Simulation summary

Calculations on AuGeNa (space group Pnma, #62) with DFT-r2SCAN yield a net moment per formula unit of 0.00 μB.